PBEsol+SOC gives B2 MnNi (under uniaxial strain of -2% in the [001] direction) a near-Fermi-level density of states (DOS, window half-width ≈ 0.2 eV) of 0.737 states/eV per atom, a maximum local spin moment of 3.418 Bohr magnetons and a max. abs. orbital moment on a single atom of 0.045 Bohr magnetons.

LAK gives Ag₅Sr (P6/mmm) ((11-20) in-plane biaxial strain of +3%) a near-Fermi-level density of states (DOS, window half-width ≈ 0.2 eV) of 0.386 states/eV per atom.

WC gives Ni₆PdFe (P4/mmm) a near-Fermi-level density of states (DOS, window half-width ≈ 0.2 eV) of 1.219 states/eV per atom, a degree of spin polarisation around E_F of -67.59 % and a maximum local spin moment of 2.810 Bohr magnetons.

HISS predicts that Sr2ZrNi3Sb4 (P-4m2) has a near-Fermi-level density of states (DOS, window half-width ≈ 0.2 eV) of 0.322 states/eV per atom.

AM05+SOC gives Ni₂Cu₅Co (I4/mmm) a near-Fermi-level density of states (DOS, window half-width ≈ 0.2 eV) of 1.143 states/eV per atom, a maximum local spin moment of 1.416 Bohr magnetons and a max. abs. orbital moment on a single atom of 0.127 Bohr magnetons.

DFT-HSE06 gives VWRuC (P-6m2) a near-Fermi-level density of states (DOS, window half-width ≈ 0.2 eV) of 0.425 states/eV per atom.

LDA+SOC predicts that Co₃Re (P6₃/mmc) (cell parameters taken from ReIr₃) (remark: doubtful) has a near-Fermi-level density of states (DOS, window half-width ≈ 0.2 eV) of 1.314 states/eV per atom.

SCAN gives Mo₂V (I4/mmm) a near-Fermi-level density of states (DOS, window half-width ≈ 0.2 eV) of 0.496 states/eV per atom and a Fermi-surface average of v_F of 6.760 10⁵ m/s.

vdW-DF gives Sn₂Li₂La₃ (Immm) (cell parameters taken from La₃Zn₂Sn₂) a near-Fermi-level density of states (DOS, window half-width ≈ 0.2 eV) of 1.055 states/eV per atom.

HSEsol predicts that RuB (P6₃/mmc) has a near-Fermi-level density of states (DOS, window half-width ≈ 0.2 eV) of 0.500 states/eV per atom and a Fermi-surface average of v_F of 5.593 10⁵ m/s.

DFT-r2SCAN gives CuAlCo₅ (I4mm) ((001) in-plane biaxial strain of +0.8%) a near-Fermi-level density of states (DOS, window half-width ≈ 0.2 eV) of 0.599 states/eV per atom, a degree of spin polarisation around E_F of -54.57 % and a maximum local spin moment of 1.915 Bohr magnetons.

DFT-PBEsol gives the (10-10) surface of La3Rh2In3 (P-62m) (19.8 Å film) a near-Fermi-level density of states (DOS, window half-width ≈ 0.2 eV) of 0.678 states/eV per atom.

DFT-HSE06 gives A15 AuV₃ (Pm-3n) ((111) in-plane biaxial strain of -0.75%) a near-Fermi-level density of states (DOS, window half-width ≈ 0.2 eV) of 0.594 states/eV per atom.

MS0 predicts that Pd₄FeSc₅ (P4/mmm) has a near-Fermi-level density of states (DOS, window half-width ≈ 0.2 eV) of 0.501 states/eV per atom.

DFT-r2SCAN gives Zr₂HfC₂ (R-3m) a near-Fermi-level density of states (DOS, window half-width ≈ 0.2 eV) of 0.412 states/eV per atom, a free-carrier plasma energy averaged over all directions of 3.234 eV, an intraband plasma energy for polarisation parallel to the basal plane of 3.573 eV, a c-axis unscreened plasma energy of 2.417 eV, a mean ρ_0 × λ over crystal directions of 20.52 10⁻¹⁶ Ω m² and a ρλ figure of merit for basal-plane transport of 16.95 10⁻¹⁶ Ω m².

DFT-PBEsol gives SnAu₂Mn (Fm-3m) (under uniaxial strain of -0.75% in the [111] direction) a near-Fermi-level density of states (DOS, window half-width ≈ 0.2 eV) of 0.316 states/eV per atom, a Fermi-surface average of v_F of 7.773 10⁵ m/s, a degree of spin polarisation around E_F of -36.45 %, a maximum local spin moment of 3.895 Bohr magnetons, a MAE (positive for easy axis) of -0.022 meV per atom and a volumetric magnetocrystalline anisotropy K_mc (positive for easy axis, negative for easy plane) of -0.198 MJ/m³.